DFT results

At the rVV10 level, CuBaTeF (P4/nmm, No. 129) shows a volume of the unit cell (Z = 2) of 188.1 Å³ and a volume per atom of 23.51 Å³.